r²SCAN gives Gd2Si2O7 (space group P-1) (at 300 K) a cubic anharmonic force as a percentage of the harmonic force at classical thermal displacements of 13, a four-phonon share of heat-carrying phonon scattering in per cent of 12 and a wave-like tunneling share of κL in percent of 25.
r²SCAN gives tetragonal O4Pb3 (space group P4_2/mbc, tetragonal) (temperature: 300 K) a cubic anharmonic force as a percentage of the harmonic force at classical thermal displacements of 18, a four-phonon share of heat-carrying phonon scattering in per cent of 21 and a wave-like tunneling share of κL in percent of 16.
r²SCAN predicts that calcium ferrite-type Al2CaO4 (temperature: 300 K) has a cubic anharmonic force as a percentage of the harmonic force at classical thermal displacements of 11, a four-phonon share of heat-carrying phonon scattering in per cent of 3 and a wave-like tunneling share of κL in percent of 5.
r²SCAN predicts that Ti3Ni4Bi2Sb2 (space group I-42m) (at 600 K) has a cubic anharmonic force as a percentage of the harmonic force at classical thermal displacements of 21, a four-phonon share of heat-carrying phonon scattering in per cent of 5 and a wave-like tunneling share of κL in percent of 4.
r2SCAN+rVV10 gives cubic Na3SbSe3 (space group P2_13, cubic) (temperature: 300 K) a cubic anharmonic force as a percentage of the harmonic force at classical thermal displacements of 24, a four-phonon share of heat-carrying phonon scattering in per cent of 12 and a wave-like tunneling share of κL in percent of 30.
r²SCAN predicts that orthorhombic CrN3Zn2 (space group Cmc2_1, orthorhombic) (temperature: 300 K) has a cubic anharmonic force as a percentage of the harmonic force at classical thermal displacements of 18, a four-phonon share of heat-carrying phonon scattering in per cent of 7 and a wave-like tunneling share of κL in percent of 1.
r²SCAN gives KNpN2 (space group C2/m) (at 600 K) a cubic anharmonic force as a percentage of the harmonic force at classical thermal displacements of 22, a four-phonon share of heat-carrying phonon scattering in per cent of 13 and a wave-like tunneling share of κL in percent of 4.
r2SCAN+U predicts that orthorhombic CaCoO10Si4 (space group Ccce, orthorhombic) (temperature: 300 K) has a cubic anharmonic force as a percentage of the harmonic force at classical thermal displacements of 14.
r²SCAN predicts that FeRh2Se4 (space group C2/m) (at 300 K) has a cubic anharmonic force as a percentage of the harmonic force at classical thermal displacements of 19, a four-phonon share of heat-carrying phonon scattering in per cent of 9 and a wave-like tunneling share of κL in percent of 6.
r²SCAN gives orthorhombic CoCuS4Sn (space group Imma, orthorhombic) (temperature: 600 K) a cubic anharmonic force as a percentage of the harmonic force at classical thermal displacements of 22, a four-phonon share of heat-carrying phonon scattering in per cent of 12 and a wave-like tunneling share of κL in percent of 7.
r2SCAN+rVV10 gives Mg2Cd3TeS4 (space group I-4m2) (at 300 K) a cubic anharmonic force as a percentage of the harmonic force at classical thermal displacements of 23, a four-phonon share of heat-carrying phonon scattering in per cent of 21 and a wave-like tunneling share of κL in percent of 3.
r²SCAN gives rhombohedral H4La2S (space group R-3m, rhombohedral) (temperature: 300 K) a cubic anharmonic force as a percentage of the harmonic force at classical thermal displacements of 17, a four-phonon share of heat-carrying phonon scattering in per cent of 4 and a wave-like tunneling share of κL in percent of 1.
r2SCAN+rVV10 gives cubic Ag3HfNaSe4 (space group P-43m, cubic) (temperature: 300 K) a cubic anharmonic force as a percentage of the harmonic force at classical thermal displacements of 22, a four-phonon share of heat-carrying phonon scattering in per cent of 42 and a wave-like tunneling share of κL in percent of 18.
r²SCAN gives hexagonal CsO2Sm (space group P6_3/mmc, hexagonal) (temperature: 300 K) a cubic anharmonic force as a percentage of the harmonic force at classical thermal displacements of 19, a four-phonon share of heat-carrying phonon scattering in per cent of 11 and a wave-like tunneling share of κL in percent of 3.
r²SCAN gives YScOSe2 (space group P4/nmm) (at 600 K) a cubic anharmonic force as a percentage of the harmonic force at classical thermal displacements of 24, a four-phonon share of heat-carrying phonon scattering in per cent of 19 and a wave-like tunneling share of κL in percent of 7.
r²SCAN gives rock-salt InN (space group Fm-3m) (at 300 K) a cubic anharmonic force as a percentage of the harmonic force at classical thermal displacements of 16, a four-phonon share of heat-carrying phonon scattering in per cent of 9 and a wave-like tunneling share of κL in percent of 2.
r²SCAN gives VS (space group Cmcm) (at 600 K) a cubic anharmonic force as a percentage of the harmonic force at classical thermal displacements of 23, a four-phonon share of heat-carrying phonon scattering in per cent of 11 and a wave-like tunneling share of κL in percent of 2.
r2SCAN+U predicts that brownmillerite-type GaMnO5Sr2 (temperature: 300 K) has a cubic anharmonic force as a percentage of the harmonic force at classical thermal displacements of 17, a four-phonon share of heat-carrying phonon scattering in per cent of 13 and a wave-like tunneling share of κL in percent of 14.
r²SCAN predicts that monoclinic Ba2O7Si2Zn (space group C2/c, monoclinic) (temperature: 300 K) has a cubic anharmonic force as a percentage of the harmonic force at classical thermal displacements of 15, a four-phonon share of heat-carrying phonon scattering in per cent of 7 and a wave-like tunneling share of κL in percent of 10.
r²SCAN predicts that Cu2InAlSe4 (space group I-42m) (at 300 K) has a cubic anharmonic force as a percentage of the harmonic force at classical thermal displacements of 21, a four-phonon share of heat-carrying phonon scattering in per cent of 17 and a wave-like tunneling share of κL in percent of 2.
r²SCAN gives smithsonite (CO3Zn) (temperature: 600 K) a cubic anharmonic force as a percentage of the harmonic force at classical thermal displacements of 18, a four-phonon share of heat-carrying phonon scattering in per cent of 18 and a wave-like tunneling share of κL in percent of 18.
r²SCAN predicts that monoclinic S3Sc2 (space group C2/c, monoclinic) (temperature: 600 K) has a cubic anharmonic force as a percentage of the harmonic force at classical thermal displacements of 24, a four-phonon share of heat-carrying phonon scattering in per cent of 10 and a wave-like tunneling share of κL in percent of 14.
r2SCAN+U gives monoclinic F4MnRb (space group P2_1/c, monoclinic) (temperature: 300 K) a cubic anharmonic force as a percentage of the harmonic force at classical thermal displacements of 21, a four-phonon share of heat-carrying phonon scattering in per cent of 24 and a wave-like tunneling share of κL in percent of 36.
r²SCAN gives tetragonal GeO4Ti (space group I-4m2, tetragonal) (temperature: 600 K) a cubic anharmonic force as a percentage of the harmonic force at classical thermal displacements of 18, a four-phonon share of heat-carrying phonon scattering in per cent of 8 and a wave-like tunneling share of κL in percent of 6.